We ran DFT (PBEsol) on Cr4SnS8 in F-43m and found that its conventional cell volume (52 atoms) is 997.6 Å³.

When SrSnSeO6 in P312 is calculated with r2SCAN meta-GGA, the conventional cell volume is 123.2 Å³, the number of formula units Z is 1 and the volume per atom is 13.69 Å³.

We ran vdW-DF2 on AsAlNSb in R3m and found that its conventional cell volume (hexagonal axes, 12 atoms) is 284.7 Å³.

When CaMg2N2 in P-3m1 is calculated with WC, the conventional cell volume is 66.09 Å³ and the number of atoms in the cell is 5.